DFT results

When Zr3C2S (P6_3/mmc, No. 194) is calculated with r2SCAN, the cell volume (Z = 2) is 176.9 Å³.
We ran r2SCAN+rVV10 on Sc3TiO (Pm-3m) and found that its cell volume (Z = 1) is 88.90 Å³ and its volume per atom is 17.78 Å³.
When Ca2Ir3CuSn4 intermetallic (P-4m2, No. 115) is calculated with r2SCAN, the cell volume (Z = 1) is 215.1 Å³.
When PBr2 (P-1, No. 2) is calculated with rev-vdW-DF2, the cell volume is 184.0 Å³ and the number of formula units Z is 2.